DFT results

We ran HSE06+BSE on OsO4 (I-42m) (at 8 GPa) and found that its lowest dipole-allowed exciton energy is 3.418 eV.
We ran HSE06+BSE on Cs2NaCoC6N6 (Fm-3m) and found that its lowest dipole-allowed exciton energy is 5.681 eV and its refractive index n at 589 nm with electron-hole interaction is 1.635.